First-principles data

GdPdSb (space group P63mc), (10-12) surface, ending in Sb over Gd2Pd | r²SCAN | work function 3.8 eV
orthorhombic MgTe$_{2}$O$_{5}$(010)/tetragonal SnO$_{2}$(101) stack | r²SCAN+rVV10 | work of separation 1.35 J/m² | shortest distance across 1.99 Å | interface dipole -0.481 eV